Computed values

DFT (r2SCAN) predicts that Mg3CdO4 (No. 31) has a Cd-site V_zz of 3.45 ×10²¹ V/m² and a η of the EFG at Cd of 0.01.

DFT (r2SCAN) gives Np(BH4)3 (No. 226) a Np-site V_zz of 0.00 ×10²¹ V/m², a B-site V_zz of -0.23 ×10²¹ V/m², a η of the EFG at B of 0.00, a B quadrupolar coupling magnitude of 0.228 MHz, a highest-frequency B NQR line of 0.114 MHz and a H-site V_zz of 1.69 ×10²¹ V/m².

DFT (r2SCAN) gives YTiP (No. 129) a P-site V_zz of 1.19 ×10²¹ V/m² and a η of the EFG at P of 0.00.

DFT (r2SCAN) gives CsRbAl2F8 (No. 148) a Cs-site V_zz of -4.81 ×10²¹ V/m², a η of the EFG at Cs of 0.00, a Cs quadrupolar coupling magnitude of 0.399 MHz, a highest-frequency Cs NQR line of 0.085 MHz, a Rb-site V_zz of -0.41 ×10²¹ V/m² and a η of the EFG at Rb of 0.00.

DFT (r2SCAN) gives Hf3InCN (No. 164) an In-site V_zz of -23.5 ×10²¹ V/m², a η of the EFG at In of 0.00, an In quadrupolar coupling magnitude of 439 MHz, a highest-frequency In NQR line of 73.1 MHz, a C-site V_zz of 0.63 ×10²¹ V/m² and a η of the EFG at C of 0.00.

r²SCAN+rVV10 predicts that C15H14BrNO (No. 2) has an O-site V_zz of 16.0 ×10²¹ V/m², a η of the EFG at O of 0.75, an O quadrupolar coupling magnitude of 9.89 MHz, a highest-frequency O NQR line of 2.72 MHz, a N-site V_zz of -11.5 ×10²¹ V/m² and a η of the EFG at N of 0.07.

DFT (r2SCAN) predicts that Rb3BaBi(P2O7)2 (No. 4) has a Ba-site V_zz of -8.82 ×10²¹ V/m², a η of the EFG at Ba of 0.97, a Ba quadrupolar coupling magnitude of 50.3 MHz, a highest-frequency Ba NQR line of 28.9 MHz, a Bi-site V_zz of -15.0 ×10²¹ V/m² and a η of the EFG at Bi of 0.63.

r²SCAN+rVV10 predicts that Rb2PdBr4Cl2 (I4/mmm) has a Rb-site V_zz of -0.35 ×10²¹ V/m², a η of the EFG at Rb of 0.00, a Rb quadrupolar coupling magnitude of 1.13 MHz, a highest-frequency Rb NQR line of 0.566 MHz, a Br-site V_zz of 55.9 ×10²¹ V/m² and a η of the EFG at Br of 0.00.

DFT (r2SCAN) gives Sr2ScAsO6 (No. 225) a Sr-site V_zz of 0.00 ×10²¹ V/m², a Sc-site V_zz of 0.00 ×10²¹ V/m², an As-site V_zz of 0.00 ×10²¹ V/m², an O-site V_zz of 9.62 ×10²¹ V/m², a η of the EFG at O of 0.00 and an O quadrupolar coupling magnitude of 5.96 MHz.

DFT (r2SCAN) predicts that BaMgSn6 (No. 123) has a Ba-site V_zz of -7.54 ×10²¹ V/m², a η of the EFG at Ba of 0.00, a Ba quadrupolar coupling magnitude of 43.0 MHz, a highest-frequency Ba NQR line of 21.5 MHz, a Mg-site V_zz of -0.08 ×10²¹ V/m² and a η of the EFG at Mg of 0.00.

DFT (r2SCAN) gives LiPaCS (No. 166) a Li-site V_zz of 0.028 ×10²¹ V/m², a η of the EFG at Li of 0.00, a Li quadrupolar coupling magnitude of 0.027 MHz, a highest-frequency Li NQR line of 0.014 MHz, a C-site V_zz of 0.00 ×10²¹ V/m² and a S-site V_zz of 0.85 ×10²¹ V/m².

DFT (r2SCAN) gives Sc2O2(SeO3) (No. 14) a Se-site V_zz of -36.3 ×10²¹ V/m² and a η of the EFG at Se of 0.12.